Computed values

Crystal & Space group & Method & Remark & Total magnetic moment [μB/formula unit] \\
\hline
MnSn$_4$Te$_5$ & I4, #79 & HSE & other calculations of this phase find no net moment & 5.0 \\